Simulation summary

compound  symmetry  method  lowest optical phonon at the zone centre (negative if imaginary) [cm⁻¹]  mean linear thermal expansion coefficient at 300 K [10⁻⁶/K]  mean Grüneisen parameter at 300 K  heat capacity at constant pressure at 300 K [J/(mol K)]  entropy at 298.15 K [J/(mol K)]  observed
orthorhombic TiAl₃  Pmmm, No. 47  r2SCAN  98.29  11.24  1.547  91.44  95.68  TiAl3 (I4/mmm): linear thermal expansion coefficient 13.5 10⁻⁶/K; TiAl3 (γ, I4/mmm): standard entropy 94.6 J/(mol K) (298 K); TiAl3 (I4/mmm): heat capacity 98.38 J/(mol K) (298 K)